Calculated properties

Task: estimate the r²SCAN result for A15 Zr3Sn [Pm-3n].
Answer: volume-specific absorption cross-section σ_abs/V of a small sphere in H₂O (400–700 nm) 17 μm²/μm³ and volume-specific absorption cross-section σ_abs/V of a small sphere in H₂O (700–1350 nm) 5.2 μm²/μm³

Q: What does r2SCAN+rVV10 give for amorphous As16Se78Te6 (remark: a learned potential made the glass; this method failed its lab check; its conductivities tend to be low)?
A: The κAF at 100 K is 0.124 W/(m·K), the κAF at 150 K is 0.130 W/(m·K), the κAF at 200 K is 0.132 W/(m·K), the κAF at 250 K is 0.134 W/(m·K), the κAF at 400 K is 0.135 W/(m·K) and the κAF at 500 K is 0.135 W/(m·K).

Q: What does r²SCAN give for the (001) surface of hafnium titanium nickel antimonide HfTi2Ni4Sb4 [I-42m] (outermost layer half a plane of Ni, subsurface Sb)?
A: The electron work function is 4.01 eV.

Task: estimate the r2SCAN+rVV10 result for the strontium silver antimonide Sr2AgSb [Amm2].
Answer: solar absorptance of an opaque sample 62 %, T_vis of a 10 nm film 43 %, bandwidth of hyperbolic dispersion 0.00 eV and interband ε2 averaged over 800–2500 nm 9.2

Task: estimate the r²SCAN result for the lanthanum magnesium platinum oxide La2MgPtO6 [P21/c] (at 300 K).
Answer: grain-interior phonon thermal conductivity parallel to a at 100 nm grain size 3.3 W/(m·K), lattice thermal conductivity along the b axis within a single 100 nm grain 3.0 W/(m·K) and phonon thermal conductivity in the c direction inside one 100 nm grain 3.4 W/(m·K)

Task: estimate the r²SCAN result for the manganese tin sulfide Mn2SnS4 [Cmmm] (at 300 K).
Answer: frequency ω at which the normalized cumulative κL of 100 nm grains reaches 50% 68 cm⁻¹ and frequency ω at which the normalized cumulative κL of 100 nm grains reaches 90% 206 cm⁻¹

Task: estimate the PBEsol+D3 result for the mercury lead selenide HgPbSe [P3m1] (on the lattice of HgSnSe).
Answer: D(E) averaged from about 0.2 eV below to about 0.2 eV above EF 0.210 states/eV per atom and ⟨vF⟩ 7.669 10⁵ m/s

Q: What does GGA-PBEsol give for AgCu2Al [P4mm]?
A: The heat of formation is -0.08 eV atom⁻¹.

Q: What does r²SCAN give for the Sc-Ir-Cu-Al compound Sc3Ir2CuAl3 [P-62m]?
A: The Sc 3d orbital occupancy per atom is 1.8, the occupied Sc 3d band center relative to the Fermi level is -2.46 eV, the Ir 5d orbital occupancy per atom is 8.2, the occupied Ir 5d band center relative to the Fermi level is -2.91 eV, the Cu 3d orbital occupancy per atom is 9.7 and the occupied Cu 3d band center relative to the Fermi level is -4.02 eV.

Task: estimate the r²SCAN result for Co4ZnAl5 [P4/mmm].
Answer: Co-3d N(EF) per eV per Co atom 0.34, Zn-3d N(EF) per eV per Zn atom 0.007 and Al-3p N(EF) per eV per Al atom 0.11

Task: estimate the r2SCAN with HSE06 band edges result for Se on Br's site in NdMoO4Br [P-1] (site 2i at 0.24 0.03 0.48).
Answer: zero-phonon line energy E_ZPL for capture of a hole by the defect with charge -1 1.78 eV, reorganisation energy λ for hole capture by a centre of charge -1 1.09 eV, mean phonon energy Eph for capture of a hole by the -1 charge state 32 meV, classical activation barrier to radiationless hole capture at a centre of charge -1 0.11 eV, luminescence peak if a centre of charge -1 captures a hole radiatively 0.70 eV and emission linewidth at 300 K for hole capture by the -1 charge state 0.59 eV

Task: estimate the GGA-PBEsol result for La2YBiO4Te2 [Amm2] (-2% uniaxial strain along [010]).
Answer: V/N 20.2 Å3/atom

Task: estimate the HSE result for V_{In} in copper indium gallium sulfide Cu2InGaS4 [I-4] (remark: further charges may be stable).
Answer: E(-/2-) - E_VBM 0.80 eV, E_CBM - E(-/2-) 0.87 eV, E(2-/3-) - E_VBM 1.18 eV and E_CBM - E(2-/3-) 0.49 eV

Q: What does r²SCAN give for the lithium niobium oxide LiNb2O4 [Pnnm]?
A: The mass density is 5.44 g/cm^3, the energy above the lowest-energy combination of other phases is 103 meV per atom, the atomisation energy per atom is 6.27 eV atom⁻¹ and the total density of states (TDOS) at EF is 0.46 per eV per atom.

Task: estimate the r2SCAN+rVV10 result for CuSbTe2 [R-3m].
Answer: V/N 25.2 Å3/atom

Q: What does r2SCAN+rVV10 give for the rubidium plutonium telluride Rb2PuTe3 [C2/m]?
A: The mean Rb Bader volume is 30.1 Å³, the mean Pu Bader volume is 22.9 Å³ and the mean Te Bader volume is 52.6 Å³.

Q: What does GGA-PBEsol give for BaLaCu2Ge2 [P-3m1]?
A: The lowest Γ-point phonon frequency excluding acoustic modes (imaginary reported as negative) is 63.44 cm⁻¹, the ab-plane electron-phonon resistivity at 300 K is 29.41 μΩ cm, the ρph(300 K) along c is 209.6 μΩ cm, the electron-phonon coupling parameter is 0.363 and the 300 K electron mean free path is 5.948 nm.

Q: What does r²SCAN give for the Ca-Pt-Zn compound Ca8PtZn2 [Cm]?
A: The product of resistivity and electron mean free path along the least favourable axis is 35.0 ×10⁻¹⁶ Ω m².

Task: estimate the PBEsol+DMFT at 600 K with a fixed double counting, paramagnetic result for the zirconium titanium carbide ZrTi2C2 [R-3m].
Answer: paramagnetic DMFT band gap 0.0 eV, DMFT mass renormalization 1.12, DMFT electronic specific heat coefficient per formula unit 6.5 mJ/(mol K²), equal-time local moment from DMFT 1.534 Bohr magnetons and long-lived local magnetic moment (DMFT) 0.11 Bohr magnetons

Task: estimate the r²SCAN result for BiO6PtSb [P-31c] (at 300 K).
Answer: median mean free path of heat carriers 36 nm, v_median of heat-carrying phonons 2.2 km/s and median heat-carrier lifetime 17 ps

Q: What does r²SCAN give for the Sr-Ir-Pd-Ga compound Sr2IrPdGa4 [Amm2]?
A: The unscreened Drude plasma frequency ħω_p is 4.02 eV, the lowest principal unscreened plasma frequency is 2.98 eV, the lowest plasmon excitation energy is 12.95 eV, the Q_LSP (−ε′/ε″) at 633 nm is 0.74, the solar absorptance of an opaque sample is 40 % and the T_vis of a 10 nm film is 42 %.

Task: estimate the r²SCAN result for the Y-Mg-Au-Zn compound Y4MgAuZn2 [R-3m].
Answer: product of resistivity and electron mean free path along the least favourable axis 18.9 ×10⁻¹⁶ Ω m²

Q: What does r²SCAN give for the La-Y-Pt-In compound LaYPt4In2 [P-6m2]?
A: The bulk modulus B0 is 120 GPa.

Q: What does r²SCAN give for Ga2GeMgO6 [R3]?
A: The V/N is 9.6 Å3/atom.